* trigonal thorium beryllium hydride (ThBe₂H₂) (P-3m1, No. 164): DFT-r2SCAN cell volume V 115.9 Å³, number of formula units Z 2, volume per atom 11.59 Å³
* hcp Pb (P63/mmc): MEAM (force field) cell volume V (2 atoms) 60.68 Å³
* Sc3Ti3N5 (C2/m): DFT-r2SCAN cell volume V (Z = 4) 499.4 Å³, volume per atom 11.35 Å³
* fluorite-type nickel disilicide: RPBE cell volume V 164.5 Å³, number of atoms in the cell 12
* tetragonal manganese iron nickel silicide (Mn₂Fe₃NiSi₂) (P4₂/nnm, No. 134): DFT-r2SCAN cell volume V (Z = 2) 176.8 Å³
* triclinic CuHSe (P-1, No. 2): rVV10 cell volume V (Z = 2) 105.7 Å³
* orthorhombic magnesium nickel arsenide (MgNi₄As₃) (Imm2, No. 44): r²SCAN+rVV10 cell volume V (16 atoms) 224.6 Å³
* monoclinic Al₄GaNPAs₃ (Cm, No. 8): PET-MAD-S 1.6 (machine-learned potential) cell volume V 390.0 Å³, number of atoms in the cell 20
* tetragonal Li₂In₃ intermetallic (P4/m, No. 83): DFT-r2SCAN cell volume V (Z = 2) 211.9 Å³
* monoclinic Zr₃Zn₄Sn₂ intermetallic (C2/m, No. 12): DFT-r2SCAN cell volume V (Z = 2) 337.9 Å³
* monoclinic ScSb₃Se₄TeS (Pm, No. 6): HSE06+D3 cell volume V 275.6 Å³, number of formula units Z 1
* rhombohedral Hf₃Si₃N₈ (R3, No. 146): CHGNet 0.3.0 (machine-learned potential) cell volume V (hexagonal axes) 503.5 Å³, number of atoms in the cell 42
* orthorhombic Mg₂CuZn intermetallic (Cmcm, No. 63): DFT-r2SCAN cell volume V (16 atoms) 266.1 Å³
* Rb2MnNiF6 (R3m): PBE+U cell volume V (hexagonal axes, Z = 6) 969.6 Å³, volume per atom 16.16 Å³
* rock salt indium monoarsenide (Fm-3m, No. 225): BLYP cell volume V (8 atoms) 208.1 Å³, volume per atom 26.01 Å³
* tetragonal Ta₆VFe intermetallic (I4/mmm, No. 139): DFT-r2SCAN cell volume V (Z = 2) 265.4 Å³
* Zn5Te4S (I-4): r²SCAN+rVV10 cell volume V (20 atoms) 522.2 Å³, volume per atom 26.11 Å³
* monoclinic zirconium tantalum oxide (ZrTaO₄) (P2₁/c, No. 14): DFT-r2SCAN cell volume V (12 atoms) 148.1 Å³
* 2H-niobium(IV) sulfide: r²SCAN+rVV10 cell volume V (6 atoms) 117.3 Å³, volume per atom 19.55 Å³
* rhombohedral CsNa₂BP₂ (R-3m, No. 166): r²SCAN+rVV10 cell volume V (hexagonal axes, Z = 3) 504.4 Å³, volume per atom 28.02 Å³
* monoclinic zirconium tin sulfide (ZrSnS₄) (P2/m, No. 10): r²SCAN+D3(BJ) cell volume V (Z = 1) 138.1 Å³
* L12 lanthanum tristannide: PET-OMAD-S (machine-learned potential) cell volume V (Z = 1) 106.4 Å³
* tetragonal tungsten sulfide tetrachloride (I4, No. 79): r²SCAN+D4 cell volume V 333.8 Å³, number of formula units Z 2, volume per atom 27.82 Å³
* orthorhombic palladium sulfide (Pd₂S₃) (Pmmn, No. 59): r²SCAN+rVV10 cell volume V (10 atoms) 212.1 Å³, volume per atom 21.21 Å³
* BaAuSn (P-6m2): DFT (LDA) cell volume V (3 atoms) 85.04 Å³, volume per atom 28.35 Å³
* tetragonal yttrium rhodium indium germanide (YRh₂InGe) (P4/nmm, No. 129): DFT-r2SCAN cell volume V (Z = 2) 188.6 Å³
* EuGe2-type strontium digermanide: r²SCAN0 cell volume V (Z = 1) 75.30 Å³
* Nb2Se (P4/nmm): optB86b-vdW cell volume V 113.3 Å³, number of atoms in the cell 6
* orthorhombic palladium platinum germanide (PdPt₅Ge₃) (Amm2, No. 38): r²SCAN+SOC cell volume V 277.3 Å³, number of atoms in the cell 18, volume per atom 15.41 Å³
* Ge2Bi2Te5 (Cm): DFT-r2SCAN cell volume V (18 atoms) 601.5 Å³
* rhombohedral HfNH (R-3m, No. 166): r²SCAN+rVV10 cell volume V (hexagonal axes, 18 atoms) 189.0 Å³
* monoclinic CoNiGeSi (Pm, No. 6): PET-OMat-S (machine-learned potential) cell volume V 101.8 Å³, number of formula units Z 2, volume per atom 12.73 Å³